We ran r²SCAN on Ti4N3 in R-3m and found that its mean Bader charge (Ti) is 1.38 e and its mean Bader charge (N) is -1.84 e.